Computed values

r²SCAN+rVV10 run on LiBTe₂ in I-42d (remark: without LO-TO splitting) finished: highest phonon wavenumber at q = 0 (without LO–TO splitting) = 545 1/cm